Q: What does r2SCAN give for NbFeF6 [Fm-3m, #225] (+1% (001) biaxial strain, out-of-plane dimension fixed)?
A: The spin polarisation near the Fermi level is -100 %.

Task: estimate the PBEsol result for Zn substituting for Al (site 2 of 2) in TaCo4Al3 [I4/mmm] (1 in 12) (remark: doubtful).
Answer: spin polarisation near the Fermi level 30.04 % and net spin moment of the cell 7.622 μB

Task: estimate the mBEEF result for N replacing O (NO) in NiAg2O2 [R-3m, #166] (7.14% N substitution) (remark: doubtful).
Answer: spin polarisation near the Fermi level 76.82 % and net spin moment of the cell 4.81 μB

Task: estimate the BEEF-vdW result for InPdCoHf [P-43m, #215].
Answer: spin polarisation near the Fermi level -7.78 %

Q: What does PBEsol give for Ag replacing Mo (AgMo) (8-fold site) in Co7Mo2WNb3 [R3m, #160] (sublattice concentration 1/8)?
A: The spin polarisation near the Fermi level is -1.68 % and the largest spin moment on one atom is 0.394 μB.

Task: estimate the r2SCAN result for IrRuPt2O8 [Immm].
Answer: spin polarisation near the Fermi level -10.93 %

Q: What does LAK give for MnAcTeO6 [P312, #149]?
A: The spin polarisation near the Fermi level is 100 % and the largest spin moment on one atom is 3.788 μB.

Task: estimate the PBEsol result for AgMn4C2As [P-6m2, #187].
Answer: spin polarisation near the Fermi level -44.74 %, shear modulus (Hill average) 77.50 GPa, Young's modulus (Hill average) 202.8 GPa, elastic constant C11 288.9 GPa, elastic constant C12 101.6 GPa and elastic constant C13 132.9 GPa

Q: What does r2SCAN give for neutral In on the Cr site (InCr) in CrInFBr2 [P4/mmm, #123] (supercell size: 30 atoms) (remark: doubtful: the average over energy may be far from the value at the Fermi level itself, and can even change the other way)?
A: The spin polarisation near the Fermi level is 73.64 %.

Task: estimate the WC result for Co3Re [P63/mmc, #194] (fixed ReIr3 cell).
Answer: spin polarisation near the Fermi level 7.22 % and largest spin moment on one atom 0.832 μB

Task: estimate the r2SCAN result for VRb2Br5 [I4mm, #107] (-2.4% axial strain in the [001] direction).
Answer: spin polarisation near the Fermi level 100 %, largest spin moment on one atom 1.969 μB, energy relative to the unstrained cell 0.573 meV/atom and uniaxial stress, positive in tension -0.199 GPa